DFT results

With isotropic Eliashberg theory in r²SCAN, we obtain for NiPt3Si4 [P21/m] a superconducting temperature by isotropic Eliashberg theory of 0.1 K.